At the r²SCAN+rVV10 level, AsPSe3 [Ima2] shows a unit cell volume (20 atoms) of 772.0 Å³.

According to r²SCAN, Ta16TiZr3N24 [C2/m] has a unit cell volume of 989.1 Å³ and a number of formula units Z of 2.

At the r²SCAN+rVV10 level, MoBr6 [R-3] shows a unit cell volume (hexagonal axes, 21 atoms) of 599.3 Å³.

According to r²SCAN, AgSnSiAs3 [P1] has a unit cell volume (12 atoms) of 298.4 Å³.

At the PET-OMAD-S (machine-learned potential) level, Li2CrO4 (dilithium chromate) [Cmcm] shows a unit cell volume of 297.7 Å³, a number of atoms in the cell of 28 and a volume per atom of 10.63 Å³.

According to r²SCAN+U, MnCeK2O4 [P2/c] has a unit cell volume (Z = 2) of 247.0 Å³.

At the r²SCAN level, Au8Zn2Cd [C2/m] shows a unit cell volume of 377.0 Å³, a number of formula units Z of 2 and a volume per atom of 17.13 Å³.

At the r²SCAN level, Au4TiLa2O2 [I4/mmm] shows a unit cell volume of 323.8 Å³, a number of formula units Z of 2 and a volume per atom of 17.99 Å³.